Ag$_3$Ba$_2$Bi$_4$Sn (space group P$\bar{4}$m2); r²SCAN+rVV10; energy above hull (E$_{hull}$): 64 meV atom⁻¹; cohesion energy: 3.19 eV/atom; electronic density of states at the Fermi level N(E$_F$): 0.22 per eV per atom; unrenormalised electronic heat capacity coefficient: 5.3 mJ/(mol K²); mass density: 8.46 g/cm^3; formation energy with SOC: -0.412 eV/atom
Ag2Zn3Al (space group C2/m); r2SCAN; energy above hull (E$_{hull}$): 89 meV atom⁻¹; cohesion energy: 2.25 eV/atom; electronic density of states at the Fermi level N(E$_F$): 0.28 per eV per atom; unrenormalised electronic heat capacity coefficient: 3.96 mJ/(mol K²); mass density: 7.55 g/cm^3
C$_2$GaNiV$_4$ (space group P$\bar{6}$m2); r2SCAN; energy above hull (E$_{hull}$): 64 meV atom⁻¹; cohesion energy: 5.65 eV/atom; electronic density of states at the Fermi level N(E$_F$): 0.55 per eV per atom; unrenormalised electronic heat capacity coefficient: 10.40 mJ/(mol K²); mass density: 6.57 g/cm^3
Cu2Ag2Au5 (space group C2/m); r2SCAN; energy above hull (E$_{hull}$): 50 meV atom⁻¹; cohesion energy: 3.42 eV/atom; electronic density of states at the Fermi level N(E$_F$): 0.27 per eV per atom; unrenormalised electronic heat capacity coefficient: 5.67 mJ/(mol K²); mass density: 15.07 g/cm^3; formation energy with SOC: -0.021 eV/atom